According to DFT (r2SCAN), Heusler Co2NbAl (Fm-3m) has a unit-cell volume (Z = 4) of 209.1 Å³.
At the DFT (r2SCAN) level, brownmillerite-type Ca<sub>2</sub>MnAlO<sub>5</sub> shows a unit-cell volume (Z = 4) of 428.8 Å³.
According to PET-MAD-S 1.6+D3(BJ) (machine-learned potential), Zn<sub>3</sub>CdCl<sub>6</sub>Br<sub>2</sub> (#156) has a unit-cell volume (12 atoms) of 274.0 Å³.
At the DFT (r2SCAN) level, ScZr<sub>2</sub>Si<sub>2</sub> (#127) shows a unit-cell volume of 188.0 Å³ and a number of atoms in the cell of 10.